Computed values

compound & space group & functional & result \\
\hline
Al2NP & P3m1 & DFT (PBEsol) & volume of the unit cell 59.76 Å³; number of formula units Z 1 \\
tetragonal CaAl$_2$Te$_4$ & No. 111 & DFT (LDA) & unit cell volume (7 atoms) 242.3 Å³; volume per atom 34.61 Å³ \\
alpha-NiS & P63/mmc & DFT (LDA) & unit cell volume (Z = 2) 49.34 Å³ \\
monoclinic ZrTa$_2$Nb$_3$N$_6$ & No. 12 & DFT (PBEsol) & volume of the conventional unit cell 258.6 Å³; number of formula units Z 2 \\